Simulation summary

crystal & symmetry & theory & volume of the unit cell [Å³] & number of atoms in the cell \\
\hline
SrNi2 & P63/mmc & r²SCAN & 204.8 & 12 \\